Simulation summary

Compound	Symmetry	Functional	Result
BaSrLi2S2F2	P4mm	HSE06	cell volume 149.5 Å³; number of atoms in the cell 8
YScAlN3	P3m1	PET-OMAD-S+D3(BJ) (machine-learned potential)	volume of the unit cell 65.65 Å³; number of atoms in the cell 6; volume per atom 10.94 Å³
Mg2ZnF6	P42/mnm	r2SCAN	volume of the unit cell (18 atoms) 199.4 Å³
triclinic C16H11IS	P1	rVV10	unit cell volume 326.8 Å³; number of formula units Z 1